Calculated properties

tetragonal Li4SiSe4 in I-42m, no. 121 by AFQMC on cohesion (with the RPA's size correction) -> cohesive energy by AFQMC 3.56 eV per atom, share of the cohesive energy that comes from correlation 35 %
delafossite AgAlO2 in R-3m by AFQMC on cohesion (with the RPA's size correction) -> cohesive energy by AFQMC 5.18 eV per atom, share of the cohesive energy that comes from correlation 39 %
K3P in Fm-3m by AFQMC on cohesion (with the RPA's size correction) -> cohesive energy by AFQMC 1.79 eV per atom, share of the cohesive energy that comes from correlation 62 %
orthorhombic AlPO4 in Cmcm, no. 63 by AFQMC on cohesion (with the RPA's size correction) -> cohesive energy by AFQMC 5.86 eV per atom, share of the cohesive energy that comes from correlation 35 %